Computed values

AgRu2P4O14 (0 1 0) surface (space group P-1, No. 2), top layer a half layer of AgRu, then O by r2SCAN -> out-of-plane displacement of outer silver atoms (positive away from the slab centre) -0.05 Å, out-of-plane displacement of outer ruthenium atoms (positive away from the slab centre) -0.91 Å
NpRb2O2Cl4 (space group C2/m, No. 12) by r2SCAN+U -> hull distance 0.0 meV atom⁻¹, D_calc 4.01 g cm⁻³
Y3ONSe2 (space group C2/m, No. 12), at 600 K by r2SCAN -> cubic anharmonic force as a percentage of the harmonic force at classical thermal displacements 21, four-phonon scattering as a percentage of all scattering of heat-carrying phonons 17, Wigner coherence term as a percentage of total κ_L 12
Cr2Ba3S6 (space group R-3c, No. 167) by r2SCAN -> V/N 23.8 Å3/atom